First-principles data

CdSnSbP in I2<sub>1</sub>2<sub>1</sub>2<sub>1</sub>, No. 24, electrons
functional: HSE06 + SOC
maximum PF/τ at 300 K with a Seebeck coefficient of at least 100 μV/K in magnitude: 0.72 ×10¹⁰ W/(m K² s)
maximum PF/τ at 600 K with a Seebeck coefficient of at least 100 μV/K in magnitude: 2.2 ×10¹⁰ W/(m K² s)

Cu<sub>2</sub>CdSiSeS<sub>3</sub> in Cm, No. 8, electrons
functional: r2SCAN + SOC
peak relaxation-time-normalized power factor at 300 K: 1.7 ×10¹⁰ W/(m K² s)
peak relaxation-time-normalized power factor at 600 K: 5.3 ×10¹⁰ W/(m K² s)
peak relaxation-time-normalized power factor at 900 K: 15 ×10¹⁰ W/(m K² s)

BiScV<sub>2</sub>O<sub>8</sub> in P-3m1, No. 164, holes
functional: HSE06 + SOC
peak relaxation-time-normalized power factor at 300 K: 18 ×10¹⁰ W/(m K² s)
peak relaxation-time-normalized power factor at 600 K: 35 ×10¹⁰ W/(m K² s)
peak relaxation-time-normalized power factor at 900 K: 47 ×10¹⁰ W/(m K² s)

β-Mg2P2O7 in C2/m, holes
functional: r2SCAN + SOC
peak relaxation-time-normalized power factor at 300 K: 9.0 ×10¹⁰ W/(m K² s)
peak relaxation-time-normalized power factor at 600 K: 18 ×10¹⁰ W/(m K² s)
peak relaxation-time-normalized power factor at 900 K: 24 ×10¹⁰ W/(m K² s)

Sr2ZnTe2F2 in P-4m2, holes
functional: r2SCAN + SOC
peak relaxation-time-normalized power factor at 300 K: 28 ×10¹⁰ W/(m K² s)
peak relaxation-time-normalized power factor at 600 K: 49 ×10¹⁰ W/(m K² s)
peak relaxation-time-normalized power factor at 900 K: 64 ×10¹⁰ W/(m K² s)

GeAs<sub>2</sub>O<sub>7</sub> in P-1, No. 2, electrons
functional: HSE06 + SOC
peak relaxation-time-normalized power factor at 300 K: 2.7 ×10¹⁰ W/(m K² s)
peak relaxation-time-normalized power factor at 600 K: 7.6 ×10¹⁰ W/(m K² s)
peak relaxation-time-normalized power factor at 900 K: 14 ×10¹⁰ W/(m K² s)

Pd(AsF<sub>6</sub>)<sub>2</sub> in P-1, No. 2, holes
functional: r2SCAN + SOC
remark: The undoped crystal's own electrons and holes change the coefficient by 10 μV/K or more up to 10¹⁹ per cm³ at 600 K and up to 10²⁰ at 900 K, and the second set's often at heavier doping and lower temperature too. Those values, of which some even have their sign reversed, hang on the gap, and on giving electrons and holes the same relaxation time. r2SCAN usually makes a gap too narrow. HSE06 gives these bands a gap of 2.97 eV; The holes are so heavy that they may hop rather than move in bands, which the calculation assumes
peak relaxation-time-normalized power factor at 300 K: 2.6 ×10¹⁰ W/(m K² s)
peak relaxation-time-normalized power factor at 600 K: 1.6 ×10¹⁰ W/(m K² s)
peak relaxation-time-normalized power factor at 900 K: 1.1 ×10¹⁰ W/(m K² s)

GaAlP2 in R3m, holes
functional: HSE06 + SOC
peak relaxation-time-normalized power factor at 300 K: 17 ×10¹⁰ W/(m K² s)
peak relaxation-time-normalized power factor at 600 K: 49 ×10¹⁰ W/(m K² s)
peak relaxation-time-normalized power factor at 900 K: 86 ×10¹⁰ W/(m K² s)

beta-silver bismuth selenide, electrons
functional: r2SCAN + SOC
remark: The undoped crystal's own electrons and holes change the coefficient by 10 μV/K or more up to 10¹⁸ per cm³ at 300 K, up to 10¹⁹ at 600 K and up to 10²⁰ at 900 K, and the second set's often at heavier doping and lower temperature too. Those values, of which some even have their sign reversed, hang on the gap, and on giving electrons and holes the same relaxation time. r2SCAN usually makes a gap too narrow. HSE06 gives these bands a gap of 0.38 eV
peak relaxation-time-normalized power factor at 300 K: 5.9 ×10¹⁰ W/(m K² s)
peak relaxation-time-normalized power factor at 600 K: 27 ×10¹⁰ W/(m K² s)
peak relaxation-time-normalized power factor at 900 K: 60 ×10¹⁰ W/(m K² s)

chalcopyrite lithium indium diselenide, electrons
functional: HSE06 + SOC
peak relaxation-time-normalized power factor at 300 K: 2.0 ×10¹⁰ W/(m K² s)
peak relaxation-time-normalized power factor at 600 K: 5.3 ×10¹⁰ W/(m K² s)
peak relaxation-time-normalized power factor at 900 K: 9.2 ×10¹⁰ W/(m K² s)

Pd<sub>5</sub>InP in P4/mmm, No. 123, holes
functional: r2SCAN + SOC
remark: The undoped crystal's own electrons and holes change the coefficient by 10 μV/K or more up to 10²¹ per cm³ at 300 K, up to 10²¹ at 600 K and up to 10²¹ at 900 K, and the second set's often at heavier doping and lower temperature too. Those values, of which some even have their sign reversed, hang on the overlap, and on giving electrons and holes the same relaxation time. r2SCAN can close a real gap
peak relaxation-time-normalized power factor at 900 K: 0.052 ×10¹⁰ W/(m K² s)

CaBiSbO6 in P-31c, holes
functional: r2SCAN + SOC
remark: The holes are so heavy that they may hop rather than move in bands, which the calculation assumes
peak relaxation-time-normalized power factor at 300 K: 13 ×10¹⁰ W/(m K² s)
peak relaxation-time-normalized power factor at 600 K: 18 ×10¹⁰ W/(m K² s)

rubidium tetrafluoroberyllate in Pnma, No. 62, holes
functional: r2SCAN + SOC
remark: The holes are so heavy that they may hop rather than move in bands, which the calculation assumes
peak relaxation-time-normalized power factor at 300 K: 5.3 ×10¹⁰ W/(m K² s)
peak relaxation-time-normalized power factor at 600 K: 4.4 ×10¹⁰ W/(m K² s)
peak relaxation-time-normalized power factor at 900 K: 3.8 ×10¹⁰ W/(m K² s)

Y<sub>2</sub>Si(PO<sub>4</sub>)<sub>2</sub>(P<sub>2</sub>O<sub>7</sub>) in P2<sub>1</sub>2<sub>1</sub>2, No. 18, holes
functional: r2SCAN + SOC
peak relaxation-time-normalized power factor at 300 K: 6.8 ×10¹⁰ W/(m K² s)
peak relaxation-time-normalized power factor at 600 K: 11 ×10¹⁰ W/(m K² s)
peak relaxation-time-normalized power factor at 900 K: 12 ×10¹⁰ W/(m K² s)

ZnBeS<sub>2</sub> in I-42d, No. 122, electrons
functional: r2SCAN + SOC
peak relaxation-time-normalized power factor at 300 K: 7.2 ×10¹⁰ W/(m K² s)
peak relaxation-time-normalized power factor at 600 K: 24 ×10¹⁰ W/(m K² s)
peak relaxation-time-normalized power factor at 900 K: 44 ×10¹⁰ W/(m K² s)

B6As in R-3m, holes
functional: HSE06 + SOC
peak relaxation-time-normalized power factor at 300 K: 35 ×10¹⁰ W/(m K² s)
peak relaxation-time-normalized power factor at 600 K: 89 ×10¹⁰ W/(m K² s)
peak relaxation-time-normalized power factor at 900 K: 130 ×10¹⁰ W/(m K² s)